Computed values

Ti5In6 (space group Immm, No. 71) was studied in r²SCAN, where its cell volume V (22 atoms) equals 441.8 Å³. Within r²SCAN, Nb3Rh7 (space group C2/m, No. 12) is found to have a unit cell volume of 295.6 Å³ and a number of atoms in the cell of 20. Within PET-MAD-S 1.6 (machine-learned potential), HfRu2P2 (space group I4/mmm, No. 139) is found to have a conventional cell volume of 144.0 Å³ and a number of atoms in the cell of 10. Within r2SCAN+rVV10, S3O8 (space group P1) is found to have a conventional cell volume of 169.2 Å³ and a number of atoms in the cell of 11. β-Mo2N was studied in vdW-DF-cx, where its volume of the conventional unit cell (12 atoms) equals 142.1 Å³. MgHg3O4 (space group P-43m, No. 215) was studied in GGA-PBEsol, where its cell volume V (8 atoms) equals 127.3 Å³. Within AM05, corundum-type V2O3 (space group R-3c) is found to have a cell volume (hexagonal axes, 30 atoms) of 280.8 Å³. CaWSe4 (space group I41/a) was studied in r²SCAN, where its volume of the unit cell equals 676.2 Å³ and its number of formula units Z equals 4.